DFT results

BEEF-vdW run on rock-salt YS (Fm-3m) finished: a = 5.542 Å [experiment: a = 5.496 Å (cubic)]
HSE06 + SOC run on AgCuHgS4Sn (I-4, #82) finished: intrinsic conductivity per unit relaxation time (σ/τ) at T = 600 K = 0.0044 ×10¹⁸ per Ω m s, intrinsic conductivity per unit relaxation time (σ/τ) at T = 900 K = 0.086 ×10¹⁸ per Ω m s